With r²SCAN, we obtain for BaSrCa2Rh (space group P4/mmm) an energy above hull of 51 meV/atom, a cohesive energy of 2.87 eV/atom, a states at Fermi level of 0.56 per eV per atom, an unenhanced Sommerfeld coefficient of 6.60 mJ/(mol K²) and a density of 3.45 g/cm³.
Calculations on Y6CSe3S2 (space group C2/m) with r²SCAN yield an energy above hull of 0.0 meV/atom, a cohesive energy of 5.77 eV/atom, a states at Fermi level of 0.33 per eV per atom, an unenhanced Sommerfeld coefficient of 9.4 mJ/(mol K²) and a density of 5.37 g/cm³.
Calculations on Eu4Bi2O (space group I4/mmm) with r2SCAN+rVV10 yield an energy above hull of 0.0 meV/atom, a cohesive energy of 4.23 eV/atom, a states at Fermi level of 0.07 per eV per atom, an unenhanced Sommerfeld coefficient of 1.19 mJ/(mol K²), a density of 8.54 g/cm³ and a formation energy with spin-orbit coupling of -1.708 eV/atom.
With r²SCAN, we obtain for Zr2Pd9Sb (space group P4/mmm) an energy above hull of 22 meV/atom, a cohesive energy of 4.92 eV/atom, a states at Fermi level of 0.30 per eV per atom, an unenhanced Sommerfeld coefficient of 8.6 mJ/(mol K²), a density of 10.86 g/cm³ and a formation energy with spin-orbit coupling of -0.681 eV/atom.
Calculations on a film with its surfaces parallel to the (0001) planes of NbAu4 (around 12 Å thick, {111} surface in the parent cubic setting) with PBEsol+DMFT yield an electronic heat capacity coefficient γ of 6.435 mJ/(mol K²).
With r²SCAN, we obtain for LaPt2Si3 (space group I4/mmm) an energy above hull of 95 meV/atom, a cohesive energy of 5.79 eV/atom, a states at Fermi level of 0.58 per eV per atom, an unenhanced Sommerfeld coefficient of 8.16 mJ/(mol K²), a density of 9.24 g/cm³ and a formation energy with spin-orbit coupling of -0.898 eV/atom.
With PBEsol+DMFT, we obtain for TiInBr6 (space group R-3) an electronic heat capacity coefficient γ of 11.456 mJ/(mol K²).
With r2SCAN, quasi-harmonic to first order, at constant pressure, with the electrons' part, if any, we obtain for La2InTe (space group Cmcm) a heat capacity at constant pressure at 300 K by r2SCAN of 101.2 J/(mol K).